compound; space group; method; result
Cs2AgBiF6; Fm-3m; r2SCAN shifted to the HSE06 gap + spin-orbit coupling; "refractive index in the long-wavelength limit 1.68; high-frequency dielectric constant 2.81; refractive index at 589 nm 1.71; Abbe value 26; E_onset (direct absorption, α = 1/μm) 4.44 eV; theoretical absorption onset energy minus bandgap 0.59 eV"
Ag3InHfTe4; P-43m; r2SCAN+rVV10; electron effective mass 0.66 m₀